compound; symmetry; case; method; remark; result
hexagonal BaGeAs; P-6m2, hexagonal; -; r2SCAN+rVV10; metallic, and in good metals electrons carry most of the heat; "electronic contribution to the thermal conductivity (WF law, PBEsol, 300 K) 15 W/mK; Pugh's ratio B/G 3.08; longitudinal wave velocity 3.47 km/s; v_t 1.65 km/s; average acoustic velocity 1.86 km/s; characteristic Debye temperature Θ 181 K; minimum lattice contribution to the thermal conductivity 0.40 W/mK"
Ca2HfZrO6; R3; neutral O vacancy, O-rich; DFT (r2SCAN); -; energy of formation 7.12 eV
CsCl-type LaTl; Pm-3m; -; DFT (r2SCAN); -; "Bader volume averaged over La sites 26.4 Å^3; Bader volume averaged over Tl sites 36.6 Å^3"
rhombohedral Ir4NiSi2; R-3m, rhombohedral; biaxially strained by +1.5% in the (0001) plane; PET-OMAD-S (machine-learned potential); -; atomic volume 13.7 Å³ per atom
rhombohedral MgPt2Zn2Ga2; R-3m, rhombohedral; -; DFT (r2SCAN); -; "elastic tensor component C11 230 GPa; elastic tensor component C12 143 GPa; elastic tensor component C13 54.7 GPa; elastic tensor component C33 196 GPa; elastic tensor component C44 26.8 GPa; elastic tensor component C14 -9.9 GPa"
rhombohedral Li2Pr2Cu15; R-3m, rhombohedral; -; DFT (r2SCAN); -; "intermediate principal plasma energy normalized to the largest 0.69; solar absorptivity of a planar surface 27 %; luminous transmittance in daylight (200 nm film) 0.00 %; negative of the ratio of the real to the imaginary part of the permittivity at 555 nm 0.71; optical reflectance for 555 nm light 62 %; absolute reflectance anisotropy between polarizations at 555 nm 12 points"
CaAg6Zn6; Immm; -; DFT (r2SCAN); -; "principal component of the electric field gradient at the calcium site -0.78 ×10²¹ V/m²; EFG asymmetry parameter η at the Ca site 0.24; magnitude of the Ca quadrupole coupling constant 0.769 MHz; highest-frequency Ca NQR line 0.164 MHz"
rhombohedral TiHf2Nb3C3; R3, rhombohedral; -; r2SCAN+SOC; -; atomic volume 14.6 Å³ per atom
RbSn2VBr8; P-1; -; hybrid DFT (HSE06); -; magnitude of the largest V magnetic moment within atomic spheres 1.84 μB
tetragonal RuPt; P4/nmm, tetragonal; -; DFT (r2SCAN); -; bulk modulus B 298 GPa
rhombohedral Sc2FeCo3; R-3m, rhombohedral; -; hybrid DFT (HSE06); doubtful: it includes the strain energy of another functional's geometry; formation energy -0.22 eV/atom
CsCrF4; P-62m; -; r2SCAN+U; -; calculated band gap E_g 3.29 eV